First-principles data

Ga3Mo2Y4C3 [C2/c] / DFT-r2SCAN / E_hull: 32 meV atom⁻¹ / cohesive energy Ec: 5.47 eV/atom / density of states at the Fermi energy: 0.44 per eV per atom / γ_band: 12.4 mJ/(mol K²) / mass per unit volume: 6.32 g/cm^3